With BEEF-vdW, we obtain for HgO2 in Pa-3 a conventional cell volume of 181.1 Å³, a number of atoms in the cell of 12 and a volume per atom of 15.09 Å³. With PBEsol, we obtain for HfNb2Zr3Zn6 in Cmm2 a conventional cell volume of 404.0 Å³ and a number of atoms in the cell of 24. With PBEsol, we obtain for BeZnSe₂ in Cm, no. 8 a conventional cell volume (Z = 4) of 312.1 Å³. Calculations on CrGa₄ in Im3̄m, no. 229 with PBE yield a conventional cell volume of 182.2 Å³ and a number of formula units Z of 2. With PBEsol, we obtain for TaW2MoN4 in P3m1 a conventional cell volume (8 atoms) of 95.29 Å³. Calculations on WPd₂Pt₆ in Immm, no. 71 with PBEsol yield a conventional cell volume of 268.4 Å³ and a number of atoms in the cell of 18. Calculations on IrPd₄Pt₁₉Cu₈ in Cmmm, no. 65 with r²SCAN yield a conventional cell volume (64 atoms) of 919.7 Å³. Calculations on Li₃ZrN₂ in P3̄m1, no. 164 with r²SCAN yield a conventional cell volume (6 atoms) of 53.34 Å³. With r²SCAN, we obtain for YCuO₃ in Pbcm, no. 57 a conventional cell volume of 241.3 Å³ and a number of formula units Z of 4. With PET-OMAD-S+D3(BJ) (machine-learned potential), we obtain for YGaN₂ in R3̄m, no. 166 a conventional cell volume (hexagonal axes, 12 atoms) of 138.1 Å³. With PBEsol, we obtain for TiV₂CN₂ in P3̄m1, no. 164 a conventional cell volume of 52.93 Å³ and a number of formula units Z of 1. With PBE, we obtain for ZrMo₃N₄ in P2/m, no. 10 a conventional cell volume (8 atoms) of 84.79 Å³. With r²SCAN, we obtain for tungsten disilicide (WSi₂) in Cmcm, no. 63 a conventional cell volume of 163.9 Å³ and a number of atoms in the cell of 12. With r²SCAN, we obtain for BeP2 in C2/c a conventional cell volume (Z = 16) of 757.9 Å³ and a volume per atom of 15.79 Å³. Calculations on NbWCN in P3m1, no. 156 with PET-OMat-S (machine-learned potential) yield a conventional cell volume (Z = 1) of 43.65 Å³. With PET-MAD-S 1.6 (machine-learned potential), we obtain for MoWO₆ in Cmm2, no. 35 a conventional cell volume of 449.7 Å³, a number of formula units Z of 4 and a volume per atom of 14.05 Å³. Calculations on Nb₃W₅ in Pmm2, no. 25 with PET-OMAD-S (machine-learned potential) yield a conventional cell volume of 132.9 Å³, a number of formula units Z of 1 and a volume per atom of 16.61 Å³. Calculations on gallium arsenide (GaAs) with PET-OMAD-S (machine-learned potential) yield a conventional cell volume (8 atoms) of 181.7 Å³. Calculations on LuTi₈O₆ in P2/m, no. 10 with r²SCAN yield a conventional cell volume of 189.1 Å³ and a number of atoms in the cell of 15. Calculations on C₂H₅N₃O₃ in Cc, no. 9 with PET-OMAD-S+D3(BJ) (machine-learned potential) yield a conventional cell volume (52 atoms) of 422.3 Å³. Calculations on Sn₅Bi in P6/mmm, no. 191 with r²SCAN yield a conventional cell volume of 172.7 Å³ and a number of formula units Z of 1. Calculations on HgSc₄As₄Se in R3m, no. 160 with r²SCAN yield a conventional cell volume (hexagonal axes, Z = 3) of 854.6 Å³. Calculations on TiGe in P6₃/mmc, no. 194 with HSE06 yield a conventional cell volume of 70.80 Å³ and a number of atoms in the cell of 4. Calculations on Pb₂CoCdO₄ in P4/mmm, no. 123 with rVV10 (remark: doubtful) yield a conventional cell volume (8 atoms) of 127.4 Å³.